Computed values

Crystal  Space group  System  Theory  Result
Co1 Fe1 Sn1 Zr1  F$\bar{4}$3m  119Sn Mössbauer spectroscopy  DFT (r2SCAN)  Sn isomer shift relative to CaSnO$_{3}$ or SnO$_{2}$ 1.23 mm/s; electric quadrupole splitting at the tin nucleus 0.13 mm/s; principal component of the electric field gradient at the tin site -1.56 ×10²¹ V/m²; η of the EFG at Sn 0.00
Ca4Ga3Sn  Pmm2  119Sn Mössbauer spectrum  DFT (r2SCAN)  Sn isomer shift relative to CaSnO$_{3}$ or SnO$_{2}$ 1.87 mm/s; electric quadrupole splitting at the tin nucleus 0.62 mm/s; principal component of the electric field gradient at the tin site -7.15 ×10²¹ V/m²; η of the EFG at Sn 0.48
Cu2 Hg1 S4 Sn1  Pmn2$_{1}$  119Sn Mössbauer spectroscopy  DFT (r2SCAN)  Sn isomer shift relative to CaSnO$_{3}$ or SnO$_{2}$ 1.64 mm/s; electric quadrupole splitting at the tin nucleus -0.10 mm/s; principal component of the electric field gradient at the tin site 1.09 ×10²¹ V/m²; η of the EFG at Sn 0.86
Cl8 Cs1 Fe2 Sn1  C2/m  119Sn Mössbauer spectroscopy  r²SCAN+rVV10  Sn isomer shift relative to CaSnO$_{3}$ or SnO$_{2}$ 4.29 mm/s; electric quadrupole splitting at the tin nucleus 0.54 mm/s; principal component of the electric field gradient at the tin site -6.15 ×10²¹ V/m²; η of the EFG at Sn 0.60
MgRh2Sn  Fm-3m  119Sn Mössbauer spectrum  DFT (r2SCAN)  Sn isomer shift relative to CaSnO$_{3}$ or SnO$_{2}$ 1.23 mm/s; electric quadrupole splitting at the tin nucleus 0.00 mm/s
Al5 Ba2 Sn1 Sr3  P$\bar{6}$m2  119Sn Mössbauer spectroscopy  DFT (r2SCAN)  Sn isomer shift relative to CaSnO$_{3}$ or SnO$_{2}$ 1.89 mm/s; electric quadrupole splitting at the tin nucleus -0.42 mm/s; principal component of the electric field gradient at the tin site 5.11 ×10²¹ V/m²; η of the EFG at Sn 0.00
tin ditelluride  I4/mmm  119Sn Mössbauer spectroscopy  r²SCAN+rVV10  Sn isomer shift relative to CaSnO$_{3}$ or SnO$_{2}$ 3.34 mm/s; electric quadrupole splitting at the tin nucleus 0.21 mm/s; principal component of the electric field gradient at the tin site -2.53 ×10²¹ V/m²; η of the EFG at Sn 0.00
Ti5SnSi2  I4/mcm  119Sn Mössbauer spectrum  DFT (r2SCAN)  Sn isomer shift relative to CaSnO$_{3}$ or SnO$_{2}$ 1.65 mm/s; electric quadrupole splitting at the tin nucleus -0.35 mm/s; principal component of the electric field gradient at the tin site 4.26 ×10²¹ V/m²; η of the EFG at Sn 0.00
Ge2 Ni1 Sn3 Y3  P$\bar{6}$2m  119Sn Mössbauer spectroscopy  DFT (r2SCAN)  Sn isomer shift relative to CaSnO$_{3}$ or SnO$_{2}$ 2.04 mm/s; electric quadrupole splitting at the tin nucleus 1.12 mm/s; principal component of the electric field gradient at the tin site -13.1 ×10²¹ V/m²; η of the EFG at Sn 0.44
Ge1 Ir2 Sn1  Pmmn  119Sn Mössbauer spectroscopy  DFT (r2SCAN)  Sn isomer shift relative to CaSnO$_{3}$ or SnO$_{2}$ 1.57 mm/s; electric quadrupole splitting at the tin nucleus -0.75 mm/s; principal component of the electric field gradient at the tin site 7.90 ×10²¹ V/m²; η of the EFG at Sn 0.95
YCoSn2  Cmcm  119Sn Mössbauer spectrum  DFT (r2SCAN)  Sn isomer shift relative to CaSnO$_{3}$ or SnO$_{2}$ 1.82 mm/s; electric quadrupole splitting at the tin nucleus -1.29 mm/s; principal component of the electric field gradient at the tin site 15.1 ×10²¹ V/m²
Co2 In3 Sn2 Zr4  P2/m  119Sn Mössbauer spectroscopy  DFT (r2SCAN)  Sn isomer shift relative to CaSnO$_{3}$ or SnO$_{2}$ 1.85 mm/s; electric quadrupole splitting at the tin nucleus 1.09 mm/s; principal component of the electric field gradient at the tin site -12.7 ×10²¹ V/m²; η of the EFG at Sn 0.49